DFT results

crystal, space group, method, result
RuNb2O5, P-1, r2SCAN, conventional cell volume 672.0 Å³; number of formula units Z 6
SmNiSi3, Cmmm, r2SCAN, conventional cell volume (20 atoms) 334.8 Å³; volume per atom 16.74 Å³
CsFeSiO4, P63, r2SCAN+U+rVV10, conventional cell volume 236.9 Å³; number of formula units Z 2
stishovite (silica), P4₂/mnm, PBE, conventional cell volume (6 atoms) 48.31 Å³